{"compound": "Co4Zn", "space_group": "I4/m", "method": "DFT (r2SCAN)", "cell volume (10 atoms) [Å³]": 114.0, "volume per atom [Å³]": 11.40}
{"compound": "GaYN₂", "space_group": "#160", "method": "PET-OMat-S (machine-learned potential)", "cell volume (hexagonal axes) [Å³]": 182.3, "number of atoms in the cell": 12}
{"compound": "HfPb₂GeO₈", "space_group": "#35", "method": "DFT (PBEsol)", "cell volume [Å³]": 298.6, "number of formula units Z": 2, "volume per atom [Å³]": 12.44}
{"compound": "V2CS", "space_group": "P63/mmc", "method": "DFT (r2SCAN)", "cell volume (Z = 2) [Å³]": 90.32}